We ran r2SCAN on Al2CeGa2 (I4/mmm) and found that its imaginary part of the dielectric constant due to interband transitions at 3 eV is 22 and its imaginary part of the dielectric constant due to interband transitions at 5 eV is 8.8.
When AuBiCl6Rb2 (P1) is calculated with r²SCAN+rVV10, the Rb 4p orbital occupancy per atom is 6.0, the barycentre of the filled part of the Rb 4p band referenced to the valence band edge E_v is -9.47 eV, the Bi 6s orbital occupancy per atom is 2.0, the barycentre of the filled part of the Bi 6s band referenced to the valence band edge E_v is -9.19 eV, the Bi 6p orbital occupancy per atom is 1.9 and the Au 5d orbital occupancy per atom is 9.6.